First-principles data

GGA-PBE gives intermetallic Ta3Mn3Sn2 (P-6m2) a volume of the unit cell of 134.6 Å³ and a number of atoms in the cell of 8.
r²SCAN predicts that NaSbSe2 (R-3m) has a volume of the unit cell (hexagonal axes, 12 atoms) of 309.0 Å³.
r²SCAN predicts that the europium cobalt aluminum silicide EuCoAl3Si (Cmcm) has a volume of the unit cell of 408.7 Å³ and a number of atoms in the cell of 24.
BEEF-vdW predicts that chalcopyrite ZnSiN2 has a volume of the unit cell of 169.1 Å³ and a number of formula units Z of 4.
r²SCAN gives the scandium silver germanide Sc3Ag4Ge4 (Immm) a volume of the unit cell (22 atoms) of 407.9 Å³.
r²SCAN predicts that CoAu2CuSn4 (P3m1) has a volume of the unit cell of 160.2 Å³, a number of formula units Z of 1 and a volume per atom of 20.03 Å³.
MACE-MPA-0 (machine-learned potential) predicts that Ni2Ga (P63/mmc) has a volume of the unit cell of 71.33 Å³ and a number of atoms in the cell of 6.
r²SCAN predicts that WAl2Cu (P4/mmm) has a volume of the unit cell of 56.48 Å³ and a number of atoms in the cell of 4.
r²SCAN predicts that EuPd2Al3 (P6/mmm) has a volume of the unit cell (Z = 3) of 329.0 Å³.
GGA-PBEsol gives the strontium molybdenum oxide SrMoO4 (P21/c) a volume of the unit cell of 367.2 Å³, a number of formula units Z of 4 and a volume per atom of 15.30 Å³.
WC predicts that intermetallic NiCuSn2 (Pnnm) has a volume of the unit cell (Z = 2) of 139.8 Å³.
r2SCAN+rVV10 predicts that CdGe2I6 (C2/m) has a volume of the unit cell of 643.6 Å³ and a number of formula units Z of 2.